Computed values

Calculations on LaAlV2O8 [P-3m1] with r²SCAN with spin–orbit coupling yield a magnitude of the valence-band spin splitting of 0.00 meV, a spin-splitting parameter α of the valence band of 0.00 eV Å, an energy separation of the spin-split conduction bands of 0.00 meV and a spin-splitting strength α in the conduction band of 0.00 eV Å. Calculations on Cs2(N3)Br [P4/mbm] with r²SCAN with spin–orbit coupling yield a magnitude of the valence-band spin splitting of 0.00 meV, a spin-splitting parameter α of the valence band of 0.00 eV Å, an energy separation of the spin-split conduction bands of 0.00 meV and a spin-splitting strength α in the conduction band of 0.00 eV Å.